- Ga₂Ca₃O₆ (space group No. 26): r²SCAN (on a learned potential's structures, which DFT didn't relax again where its forces were small, with any size correction from that potential's own relaxations) (remark: here with no correction for the supercell's size) diffusion barrier of interstitial copper along the most favourable path 1.359 eV
- Ca2CoMoO6 (space group P21/c): r²SCAN+U (on a learned potential's structures, which DFT didn't relax again where its forces were small, with any size correction from that potential's own relaxations) diffusion barrier of interstitial copper along the most favourable path 0.491 eV